DFT results

When TaNbCo3Cu (space group R3m) is calculated with rev-vdW-DF2, the unit cell volume (hexagonal axes) is 228.9 Å³ and the number of atoms in the cell is 18. When Na2SO3 (space group P-3) is calculated with r2SCAN+rVV10, the unit cell volume (12 atoms) is 151.2 Å³. When BaSr3Ti4O12 (space group R3m) is calculated with r2SCAN+rVV10, the unit cell volume (hexagonal axes) is 724.8 Å³ and the number of formula units Z is 3. When C4H10N2O4 (space group P2_12_12_1) is calculated with r2SCAN+D3(BJ)-ATM, the unit cell volume is 622.2 Å³, the number of atoms in the cell is 80 and the volume per atom is 7.778 Å³. We ran GGA-PBEsol on tetragonal SrC2 and found that its unit cell volume is 112.3 Å³, its number of formula units Z is 2 and its volume per atom is 18.71 Å³. We ran r²SCAN on MnThSe3 (space group Cmcm) and found that its unit cell volume (Z = 4) is 485.0 Å³. We ran r2SCAN+rVV10 on C6H8N3O5Re (space group P-1) and found that its unit cell volume (Z = 2) is 451.9 Å³. When In3AlNP3 (space group Cm) is calculated with r²SCAN, the unit cell volume is 339.5 Å³ and the number of atoms in the cell is 16. We ran r2SCAN+rVV10 on Tl5Nb2S4Br9 (space group Immm) and found that its unit cell volume (40 atoms) is 1146 Å³. We ran GGA-PBEsol on SrBiSe3 (space group C2/m) and found that its unit cell volume (Z = 4) is 631.2 Å³ and its volume per atom is 31.56 Å³. When Hg6TeS5 (space group P31m) is calculated with DFT-LDA, the unit cell volume (Z = 1) is 314.3 Å³. We ran MACE-MPA-0+D3(BJ) (machine-learned potential) on CsNa2AsO4 (space group I-42m) and found that its unit cell volume is 270.5 Å³ and its number of atoms in the cell is 16.